First-principles data

ordered AlP₀.₅As₀.₅ (P3m1, trigonal)
functional: SevenNet-0 (machine-learned potential)
cell volume: 177.1 Å³
number of atoms in the cell: 8